Calculated properties

Within r2SCAN+rVV10, HgZnCl2 (I4/mcm) is found to have an energy above the convex hull of 160 meV atom⁻¹, a cohesive energy of 2.17 eV/atom, a ρ$_{calc}$ of 4.54 g/cm³ and an energy of formation including the spin-orbit interaction of -0.892 eV/atom.
LuVF6 (C2/m) was studied in r2SCAN+U, where its energy above the convex hull equals 39 meV atom⁻¹ and its ρ$_{calc}$ equals 4.36 g/cm³.
cubic Hg$_{3}$S$_{2}$F$_{2}$ (I2$_{1}$3, cubic) was studied in DFT (r2SCAN), where its energy above the convex hull equals 0.0 meV atom⁻¹, its cohesive energy equals 2.19 eV/atom, its ρ$_{calc}$ equals 8.53 g/cm³ and its energy of formation including the spin-orbit interaction equals -0.899 eV/atom. When Hg3S2F2 (I213) is measured, the density is 8.68 g/cm³ (cubic, calculated from lattice parameter, X-ray density).
K2ThBr2Cl4 (I4/mmm, no. 139) was studied in r2SCAN+rVV10, where its energy above the convex hull equals 82 meV atom⁻¹, its cohesive energy equals 4.08 eV/atom, its ρ$_{calc}$ equals 3.47 g/cm³ and its energy of formation including the spin-orbit interaction equals -2.259 eV/atom.